Simulation summary

At the r²SCAN level, Ca₄Ag₅Zn₂ (P2/m, No. 10) shows an energy above hull of 51 meV/atom, a cohesive energy of 2.58 eV/atom, a states at Fermi level of 0.46 per eV per atom, an unenhanced Sommerfeld coefficient of 11.9 mJ/(mol K²) and a density of 5.33 g/cm³. According to r²SCAN, Ba₅Pd₆Ge₆ (Im-3m, No. 229) has an energy above hull of 72 meV/atom, a cohesive energy of 4.13 eV/atom, a states at Fermi level of 0.43 per eV per atom, an unenhanced Sommerfeld coefficient of 17.2 mJ/(mol K²) and a density of 7.09 g/cm³. According to r²SCAN, La₂Pt₂GeAs (P-6m2, No. 187) has an energy above hull of 15 meV/atom, a cohesive energy of 5.66 eV/atom, a states at Fermi level of 0.48 per eV per atom, an unenhanced Sommerfeld coefficient of 6.84 mJ/(mol K²), a density of 9.90 g/cm³ and a formation energy with spin-orbit coupling of -1.313 eV/atom. According to r²SCAN, Sc₂MgSn₂ (Cmc2₁, No. 36) has an energy above hull of 69 meV/atom, a cohesive energy of 3.79 eV/atom, a states at Fermi level of 0.22 per eV per atom, an unenhanced Sommerfeld coefficient of 2.55 mJ/(mol K²), a density of 4.89 g/cm³ and a formation energy with spin-orbit coupling of -0.532 eV/atom.